DFT results

compound; space group; functional; SC transition temperature (mu star = 0.10) [K]; SC transition temperature (mu star = 0.16) [K]
monoclinic zirconium titanium telluride (ZrTiTe4); P2/m, No. 10; PBEsol + SOC; 0.33; 0.00
cubic nickel phosphide (NiP3); Im-3, No. 204; DFT (r2SCAN); 7.3; 2.8